MACE-MPA-0 (machine-learned potential) run on tetragonal Pb3CGe2 [I-4m2] finished: energy of formation = 0.69 eV/atom
DFT (r2SCAN) run on cubic Pd [Im-3m] finished: energy of formation = 0.05 eV/atom
DFT (r2SCAN) run on monoclinic CuCdSe2O6 [P21/c] finished: energy of formation = -0.96 eV/atom
PET-OMat-S (machine-learned potential) run on orthorhombic ordered Ga0.2Al0.8N [Immm] finished: energy of formation = -1.02 eV/atom
r2SCAN+rVV10 run on monoclinic HgAg2SiSe4 [Pc] finished: energy of formation = -0.30 eV/atom
r2SCAN+SOC run on rhombohedral GePb5C2 [R3m] finished: energy of formation = 0.78 eV/atom
DFT (PBEsol) run on orthorhombic CdPb3S4 [Imma] finished: energy of formation = -0.53 eV/atom
DFT (r2SCAN) run on cubic Fe3Mn [Pm-3m] finished: energy of formation = 0.11 eV/atom
MACE-MPA-0 (machine-learned potential) run on orthorhombic SnCo2Zr2 [Cmmm] finished: energy of formation = -0.42 eV/atom
DFT (r2SCAN) run on orthorhombic Sr2MgO6S [Cmme] finished: energy of formation = -2.56 eV/atom
DFT (r2SCAN) run on monoclinic Bi2Ca2O2S3 [C2/m] finished: energy of formation = -1.68 eV/atom
hybrid DFT (HSE06) run on tetragonal SnPd5Y [P4/mmm] finished: energy of formation = -0.91 eV/atom
DFT (PBE) run on tetragonal ZnLa2BaO5 [I4/mcm] finished: energy of formation = -2.79 eV/atom
DFT (r2SCAN) run on tetragonal Np3Si2 [P4/mbm] finished: energy of formation = -0.51 eV/atom
DFT (r2SCAN) run on TaVPd4 [C2/m] finished: energy of formation = -0.39 eV/atom
r2SCAN+U run on Bi0.25Sc0.75FeO3 [R3c], disordered solid solution finished: energy of formation = -2.45 eV/atom